A random alloy of Sr4Hf2.714Ti0.286O10 [I4/mmm] was studied in HSE06, where its calculated band-gap energy equals 4.75 eV.
Within PBEsol+D3(BJ), H5NCl2 [Imm2] is found to have a calculated band-gap energy of 5.96 eV.